monoclinic Cu$_{2}$GeS$_{3}$ [No. 9] by DFT-r2SCAN → isochoric heat capacity (50 K) 39.0 J/(mol K), isochoric heat capacity (100 K) 79.8 J/(mol K), isochoric heat capacity (200 K) 121.2 J/(mol K), isochoric heat capacity (298 K) 135.6 J/(mol K), isochoric heat capacity (600 K) 145.8 J/(mol K), isochoric heat capacity (1000 K) 148.2 J/(mol K) [experiment: heat capacity 151 J/(mol K) (300 K)]
PtGeS$_{4}$ [No. 12] by r2SCAN+rVV10 → isochoric heat capacity (50 K) 21.0 J/(mol K), isochoric heat capacity (100 K) 61.8 J/(mol K), isochoric heat capacity (200 K) 113.4 J/(mol K), isochoric heat capacity (298 K) 131.4 J/(mol K), isochoric heat capacity (600 K) 144.6 J/(mol K), isochoric heat capacity (1000 K) 147.6 J/(mol K)
CuMgRhF$_{6}$ [No. 102] by DFT-r2SCAN → isochoric heat capacity (50 K) 34.2 J/(mol K), isochoric heat capacity (100 K) 90.9 J/(mol K), isochoric heat capacity (200 K) 162.0 J/(mol K), isochoric heat capacity (298 K) 190.8 J/(mol K), isochoric heat capacity (600 K) 215.1 J/(mol K), isochoric heat capacity (1000 K) 221.4 J/(mol K)
green phase BaDy$_{2}$CuO$_{5}$ by DFT-r2SCAN → isochoric heat capacity (50 K) 38.7 J/(mol K), isochoric heat capacity (100 K) 92.7 J/(mol K), isochoric heat capacity (200 K) 159.3 J/(mol K), isochoric heat capacity (298 K) 188.1 J/(mol K), isochoric heat capacity (600 K) 214.2 J/(mol K), isochoric heat capacity (1000 K) 220.5 J/(mol K)
ZnMnAlS$_{4}$ [No. 74] by DFT-r2SCAN → isochoric heat capacity (50 K) 28.0 J/(mol K), isochoric heat capacity (100 K) 81.2 J/(mol K), isochoric heat capacity (200 K) 137.2 J/(mol K), isochoric heat capacity (298 K) 155.4 J/(mol K), isochoric heat capacity (600 K) 169.4 J/(mol K), isochoric heat capacity (1000 K) 172.9 J/(mol K)
Ca5MgTe6 [C2/m] by r2SCAN+rVV10 → isochoric heat capacity (50 K) 126 J/(mol K), isochoric heat capacity (100 K) 226 J/(mol K), isochoric heat capacity (200 K) 277 J/(mol K), isochoric heat capacity (298 K) 289 J/(mol K), isochoric heat capacity (600 K) 296 J/(mol K), isochoric heat capacity (1000 K) 299 J/(mol K)
defect pyrochlore RbFe$_{2}$F$_{6}$ by r2SCAN+U → isochoric heat capacity (50 K) 53.1 J/(mol K), isochoric heat capacity (100 K) 108.0 J/(mol K), isochoric heat capacity (200 K) 169.2 J/(mol K), isochoric heat capacity (298 K) 194.4 J/(mol K), isochoric heat capacity (600 K) 216.0 J/(mol K), isochoric heat capacity (1000 K) 221.4 J/(mol K)
Hf$_{3}$Si$_{2}$ [No. 127] by DFT-r2SCAN → isochoric heat capacity (50 K) 31.0 J/(mol K), isochoric heat capacity (100 K) 68.0 J/(mol K), isochoric heat capacity (200 K) 101.5 J/(mol K), isochoric heat capacity (298 K) 113.0 J/(mol K), isochoric heat capacity (600 K) 121.5 J/(mol K), isochoric heat capacity (1000 K) 123.5 J/(mol K)
Rb$_{2}$TiP$_{2}$ [No. 72] by r2SCAN+rVV10 → isochoric heat capacity (50 K) 51.5 J/(mol K), isochoric heat capacity (100 K) 81.5 J/(mol K), isochoric heat capacity (200 K) 107.0 J/(mol K), isochoric heat capacity (298 K) 115.5 J/(mol K), isochoric heat capacity (600 K) 122.0 J/(mol K), isochoric heat capacity (1000 K) 124.0 J/(mol K)
MgCl2·H2O [Pnma] by r2SCAN+rVV10 → isochoric heat capacity (50 K) 23.4 J/(mol K), isochoric heat capacity (100 K) 57.6 J/(mol K), isochoric heat capacity (200 K) 93.0 J/(mol K), isochoric heat capacity (298 K) 107.4 J/(mol K), isochoric heat capacity (600 K) 122.4 J/(mol K), isochoric heat capacity (1000 K) 130.8 J/(mol K) [experiment: heat capacity 27.5 cal/(mol K) for MgCl2(H2O)1 (298 K)]
SrBeF4 [P21/c] by DFT-r2SCAN → isochoric heat capacity (50 K) 25.8 J/(mol K), isochoric heat capacity (100 K) 60.0 J/(mol K), isochoric heat capacity (200 K) 97.2 J/(mol K), isochoric heat capacity (298 K) 115.8 J/(mol K), isochoric heat capacity (600 K) 138.0 J/(mol K), isochoric heat capacity (1000 K) 145.2 J/(mol K)
Si3C [P-4m2] by DFT-r2SCAN → isochoric heat capacity (50 K) 4.8 J/(mol K), isochoric heat capacity (100 K) 20.8 J/(mol K), isochoric heat capacity (200 K) 51.6 J/(mol K), isochoric heat capacity (298 K) 70.8 J/(mol K), isochoric heat capacity (600 K) 90.8 J/(mol K), isochoric heat capacity (1000 K) 96.4 J/(mol K)
CaGe(PO$_{4}$)$_{2}$ [No. 15] by DFT-r2SCAN → isochoric heat capacity (50 K) 20 J/(mol K), isochoric heat capacity (100 K) 70 J/(mol K), isochoric heat capacity (200 K) 145 J/(mol K), isochoric heat capacity (298 K) 192 J/(mol K), isochoric heat capacity (600 K) 257 J/(mol K), isochoric heat capacity (1000 K) 282 J/(mol K)
KPaAs$_{2}$ [No. 166] by r2SCAN+rVV10 → isochoric heat capacity (50 K) 38.8 J/(mol K), isochoric heat capacity (100 K) 74.4 J/(mol K), isochoric heat capacity (200 K) 92.4 J/(mol K), isochoric heat capacity (298 K) 96.4 J/(mol K), isochoric heat capacity (600 K) 98.8 J/(mol K), isochoric heat capacity (1000 K) 99.6 J/(mol K)
BaAl$_{2}$(P$_{2}$O$_{7}$)$_{2}$ [No. 2] by DFT-r2SCAN → isochoric heat capacity (50 K) 38 J/(mol K), isochoric heat capacity (100 K) 111 J/(mol K), isochoric heat capacity (200 K) 239 J/(mol K), isochoric heat capacity (298 K) 323 J/(mol K), isochoric heat capacity (600 K) 443 J/(mol K), isochoric heat capacity (1000 K) 489 J/(mol K)
In2CrTeO8 [Cmmm] by DFT-r2SCAN → isochoric heat capacity (50 K) 28 J/(mol K), isochoric heat capacity (100 K) 85 J/(mol K), isochoric heat capacity (200 K) 172 J/(mol K), isochoric heat capacity (298 K) 222 J/(mol K), isochoric heat capacity (600 K) 275 J/(mol K), isochoric heat capacity (1000 K) 290 J/(mol K)
LiNbF$_{6}$ [No. 148] by DFT-r2SCAN → isochoric heat capacity (50 K) 38.4 J/(mol K), isochoric heat capacity (100 K) 84.8 J/(mol K), isochoric heat capacity (200 K) 136.8 J/(mol K), isochoric heat capacity (298 K) 162.4 J/(mol K), isochoric heat capacity (600 K) 188.0 J/(mol K), isochoric heat capacity (1000 K) 195.2 J/(mol K)
NbMnP [No. 62] by DFT-r2SCAN → isochoric heat capacity (50 K) 9.0 J/(mol K), isochoric heat capacity (100 K) 31.8 J/(mol K), isochoric heat capacity (200 K) 57.0 J/(mol K), isochoric heat capacity (298 K) 65.7 J/(mol K), isochoric heat capacity (600 K) 72.3 J/(mol K), isochoric heat capacity (1000 K) 73.8 J/(mol K)
CaFeSn(PO$_{4}$)$_{3}$ [No. 161] by r2SCAN+U → isochoric heat capacity (50 K) 49 J/(mol K), isochoric heat capacity (100 K) 126 J/(mol K), isochoric heat capacity (200 K) 232 J/(mol K), isochoric heat capacity (298 K) 297 J/(mol K), isochoric heat capacity (600 K) 389 J/(mol K), isochoric heat capacity (1000 K) 423 J/(mol K)
HfZrS6 [Pm] by r2SCAN+rVV10 → isochoric heat capacity (50 K) 36.8 J/(mol K), isochoric heat capacity (100 K) 94.4 J/(mol K), isochoric heat capacity (200 K) 155.2 J/(mol K), isochoric heat capacity (298 K) 176.0 J/(mol K), isochoric heat capacity (600 K) 192.8 J/(mol K), isochoric heat capacity (1000 K) 196.8 J/(mol K)
CaGa$_{4}$O$_{7}$ [No. 15] by DFT-r2SCAN → isochoric heat capacity (50 K) 37 J/(mol K), isochoric heat capacity (100 K) 97 J/(mol K), isochoric heat capacity (200 K) 178 J/(mol K), isochoric heat capacity (298 K) 223 J/(mol K), isochoric heat capacity (600 K) 275 J/(mol K), isochoric heat capacity (1000 K) 289 J/(mol K)
tetragonal Na$_{3}$SbS$_{4}$ [No. 114] by DFT-r2SCAN → isochoric heat capacity (50 K) 69.6 J/(mol K), isochoric heat capacity (100 K) 129.6 J/(mol K), isochoric heat capacity (200 K) 172.0 J/(mol K), isochoric heat capacity (298 K) 185.6 J/(mol K), isochoric heat capacity (600 K) 196.0 J/(mol K), isochoric heat capacity (1000 K) 198.4 J/(mol K)
Sc$_{4}$O [No. 64] by DFT-r2SCAN → isochoric heat capacity (50 K) 19.5 J/(mol K), isochoric heat capacity (100 K) 61.5 J/(mol K), isochoric heat capacity (200 K) 100.5 J/(mol K), isochoric heat capacity (298 K) 112.5 J/(mol K), isochoric heat capacity (600 K) 121.5 J/(mol K), isochoric heat capacity (1000 K) 123.5 J/(mol K)
CaSO3 [P21/c] by DFT-r2SCAN → isochoric heat capacity (50 K) 13.0 J/(mol K), isochoric heat capacity (100 K) 41.0 J/(mol K), isochoric heat capacity (200 K) 72.0 J/(mol K), isochoric heat capacity (298 K) 89.0 J/(mol K), isochoric heat capacity (600 K) 111.5 J/(mol K), isochoric heat capacity (1000 K) 119.5 J/(mol K) [experiment: CaSO3 (phase not stated): heat capacity 21.92 cal/(mol K) (298 K)]